Simulation summary

Task: estimate the RPBE result for In₂GaN₃ in Imm2.
Answer: unit cell volume 181.9 Å³, number of atoms in the cell 12 and volume per atom 15.16 Å³

Task: estimate the r2SCAN result for La₈Ni₂₆Br₃ in P2/m.
Answer: cell volume V (Z = 1) 648.6 Å³

Task: estimate the r²SCAN+D3(BJ) result for cubic CdS in F4̄3m.
Answer: unit cell volume 199.7 Å³ and number of atoms in the cell 8

Task: estimate the PBEsol result for Mg₃Ga₂O₆ in R3m.
Answer: volume of the conventional unit cell (hexagonal axes, Z = 3) 367.1 Å³

Task: estimate the PET-MAD-S 1.6 (machine-learned potential) result for Ni2In-type Mg2Sn in P63/mmc.
Answer: unit cell volume (6 atoms) 139.8 Å³ and volume per atom 23.30 Å³

Q: What does r²SCAN+D4 give for AuTeCl₇ in P1̄?
A: The cell volume V (18 atoms) is 514.8 Å³.

Task: estimate the rev-vdW-DF2 result for Na2Mg(CO3)2 in R-3.
Answer: conventional cell volume (hexagonal axes, Z = 3) 347.5 Å³

Q: What does LDA give for γ-GeTe in Pnma (remark: doubtful)?
A: The volume of the unit cell is 199.6 Å³ and the number of atoms in the cell is 8.

Q: What does r2SCAN give for Au₃VS₃Te in R3m?
A: The unit-cell volume (hexagonal axes) is 626.7 Å³, the number of atoms in the cell is 24 and the volume per atom is 26.11 Å³.

Q: What does PET-OMat-S (machine-learned potential) give for Fe2CuPt3Ni2 in Pmmm (remark: not the ground state)?
A: The unit cell volume (8 atoms) is 105.9 Å³.

Q: What does PET-OMAD-S (machine-learned potential) give for Cs₂CdPbBr₆ in Fm3̄m?
A: The volume of the conventional unit cell is 1456 Å³ and the number of atoms in the cell is 40.

Task: estimate the r²SCAN+rVV10 result for SbSe₆IF₆ in P2/c.
Answer: unit cell volume (28 atoms) 639.8 Å³ and volume per atom 22.85 Å³

Q: What does PBE give for CsCl-type CoAl?
A: The conventional cell volume is 23.19 Å³ and the number of atoms in the cell is 2.

Task: estimate the PBE result for In₃GaO₆ in R3̄.
Answer: unit cell volume (hexagonal axes) 740.8 Å³ and number of formula units Z 6

Task: estimate the r2SCAN result for TaCo3Ga2 in P-3m1.
Answer: cell volume (6 atoms) 75.06 Å³

Q: What does PBE give for B2 NiTi?
A: The cell volume (2 atoms) is 27.26 Å³ and the volume per atom is 13.63 Å³.